1. BaAl<sub>2</sub>HfO<sub>6</sub> (Imm2): MACE-MPA-0 (machine-learned potential) unit cell volume 226.2 Å³, number of formula units Z 2
2. K2In2S3Te (C2): PET-OMat-S (machine-learned potential) unit cell volume (16 atoms) 534.9 Å³